Fm-3m TaC(100) on Fm-3m CaS(100)
functional: r²SCAN+rVV10
minimum distance across the interface d_min: 2.70 Å
interface dipole: 0.74 eV

I4/mmm Hf3Te2(001) on Pnma Sr3SiO(010)
functional: r²SCAN+rVV10
minimum distance across the interface d_min: 3.28 Å
interface dipole: 1.56 eV

Li₂S(111) (Fm3̄m)/Si(111) (Fd3̄m) interface, lattice match 2
functional: r²SCAN+rVV10
minimum distance across the interface d_min: 2.23 Å

P63/mmc Zn(0001) on P4/nmm BaZrN2(001)
functional: r²SCAN+rVV10
minimum distance across the interface d_min: 1.98 Å
interface dipole: 2.32 eV